Simulation summary

According to HSE06 with spin–orbit coupling, p-type carriers in rhombohedral scandium oxide (Sc$_2$O$_3$) (R-3c) has a Seebeck coefficient (1e+18 cm⁻³ doping, 600 K) of 886 μV/K, a Seebeck coefficient (1e+19 cm⁻³ doping, 600 K) of 688 μV/K, a Seebeck coefficient (1e+20 cm⁻³ doping, 600 K) of 490 μV/K and a Seebeck coefficient (1e+21 cm⁻³ doping, 600 K) of 295 μV/K.